Computed values

r2SCAN meta-GGA gives a complex of scandium incorporated on the hafnium sublattice and silicon incorporated on the hafnium sublattice in monoclinic hafnia (remark: some electrons of Sc_Hf–Si_Hf(-3) may be the host's own; some electrons of Si_Hf(-2) may be the host's own) a binding energy (positive if they attract) (Sc_Hf(-1) + Si_Hf(-2) → Sc_Hf–Si_Hf(-3)) of -0.14 eV.
HSE06 hybrid DFT gives a complex of carbon incorporated on the gallium sublattice and calcium incorporated on the gallium sublattice in alpha-gallium(III) nitride a binding energy (positive if they attract) (Fermi level at the valence band's top) of 1.67 eV, a binding energy (positive if they attract) (Fermi level at mid-gap) of 1.53 eV, a binding energy (positive if they attract) (Fermi level at the conduction band's bottom) of 1.53 eV and a binding energy (positive if they attract) (between neutral defects) of 4.24 eV.